{"formula": "YTiTaO6", "sg": "P-31c", "xc": "PBE0", "calculated energy band gap [eV]": 5.88}
{"formula": "hollandite BaTi6O12", "sg": "I4/m", "xc": "hybrid DFT (HSE06)", "calculated energy band gap [eV]": 1.32}
{"formula": "Na2ZnPbSn4", "sg": "P1", "xc": "DFT (r2SCAN)", "calculated energy band gap [eV]": 0.41}
{"formula": "Pb4CdSTe4", "sg": "R-3m", "case": "+1.6% biaxial strain in the (0001) plane, other dimensions held", "xc": "hybrid DFT (HSE06)", "calculated energy band gap [eV]": 1.02}
{"formula": "La2AlLuO6", "sg": "Pm", "case": "+1% uniaxial strain along [001]", "xc": "HSE06@PBE", "calculated energy band gap [eV]": 4.99}
{"formula": "Ba3NiOs2O9", "sg": "P-3m1", "xc": "hybrid DFT (HSE06)", "calculated energy band gap [eV]": 2.39}
{"formula": "ZrV2Ga4", "sg": "I4/mmm", "case": "(101) surface, 12.0 Å film", "xc": "OFR2", "calculated energy band gap [eV]": 0.00}
{"formula": "Zr2SSe2Te", "sg": "Pm", "case": "+1.6% uniaxial strain along [001]", "xc": "DFT (LDA)", "calculated energy band gap [eV]": 0.00}